Computed values

- PtAg in P63/mmc: SG4 unit cell volume (Z = 2) 62.33 Å³
- monoclinic H₂Na₂O in Cm: PBEsol unit cell volume (Z = 2) 120.3 Å³, volume per atom 12.03 Å³
- cubic AuHf₂Pd in Fm3̄m: HSE06 unit cell volume 303.3 Å³, number of formula units Z 4
- tetragonal EuP₄SrTh₂ in I4̄m2: r2SCAN unit cell volume 427.2 Å³, number of atoms in the cell 16
- tetragonal MgPb₅Se₃Te₃ in P4/mmm: PET-OMat-S (machine-learned potential) unit cell volume 380.1 Å³, number of formula units Z 1
- cubic Ge₄Ni₃PtTi₄ in P4̄3m: HSE06 unit cell volume 184.7 Å³, number of atoms in the cell 12
- orthorhombic LaPtYZn in Amm2: r2SCAN unit cell volume (Z = 2) 196.3 Å³, volume per atom 24.54 Å³
- monoclinic AsKO₇P₂ in P2₁/c: r2SCAN unit cell volume (Z = 4) 649.0 Å³
- tetragonal AlSnTi₂ in P4/mmm: r2SCAN unit cell volume 70.00 Å³, number of formula units Z 1
- La2Ir2Cu in Immm: r2SCAN unit cell volume (10 atoms) 213.8 Å³
- tetragonal AlInN₂ in P4̄m2: PET-MAD-S 1.6 (machine-learned potential) unit cell volume (4 atoms) 51.09 Å³
- hexagonal AsKSn in P6₃mc: PBEsol unit cell volume (6 atoms) 185.8 Å³
- rhombohedral Al₈AsP₇ in R3m: MACE-MPA-0 (machine-learned potential) unit cell volume (hexagonal axes, 48 atoms) 1007 Å³
- orthorhombic AgCl₃FK₂ in Immm: r2SCAN+rVV10 unit cell volume 338.9 Å³, number of formula units Z 2
- tetragonal O₄TaV in I4̄m2: MACE-MPA-0 (machine-learned potential) unit cell volume 154.5 Å³, number of atoms in the cell 12
- SnGe4S2Te3 in Cm: r2SCAN-L (remark: doubtful: it relaxed to a cell whose proportions differ from the given one's by over 8%) unit cell volume (20 atoms) 539.0 Å³